DFT results

DFT-HSE06 run on monoclinic Cu2CoSiS4 (Pc, no. 7) (remark: not the ground state) finished: average nearest-neighbor distance at the 4-coordinate Co site = 2.323 angstrom
DFT-r2SCAN run on orthorhombic Ca2MgPAs (Cmc21, no. 36) finished: longest Mg bond length in the first coordination shell = 2.754 angstrom